crystal & space group & theory & result \\
\hline
Y4In3 & R-3, No. 148 & r2SCAN & energy above the hull (EAH) 55 meV atom⁻¹; cohesive energy Ec 3.93 eV/atom; electronic DOS g(EF) 0.74 per eV per atom; unenhanced Sommerfeld coefficient γ 12.25 mJ/(mol K²); density 6.04 g/cm³ \\
Ti2NbRh2Al5 & P4/mbm, No. 127 & r2SCAN & energy above the hull (EAH) 76 meV atom⁻¹; cohesive energy Ec 5.15 eV/atom; electronic DOS g(EF) 0.27 per eV per atom; unenhanced Sommerfeld coefficient γ 6.3 mJ/(mol K²); density 5.62 g/cm³ \\
Ba4IrCuZn2 & P-6m2 & r2SCAN+rVV10 & energy above the hull (EAH) 19 meV atom⁻¹; cohesive energy Ec 3.19 eV/atom; electronic DOS g(EF) 0.58 per eV per atom; unenhanced Sommerfeld coefficient γ 10.88 mJ/(mol K²); density 5.34 g/cm³; formation enthalpy with spin-orbit coupling -0.183 eV/atom \\
TaAgAu2 & R3m, No. 160 & r2SCAN & energy above the hull (EAH) 110 meV atom⁻¹; cohesive energy Ec 4.42 eV/atom; electronic DOS g(EF) 0.42 per eV per atom; unenhanced Sommerfeld coefficient γ 4.00 mJ/(mol K²); density 16.14 g/cm³; formation enthalpy with spin-orbit coupling -0.016 eV/atom \\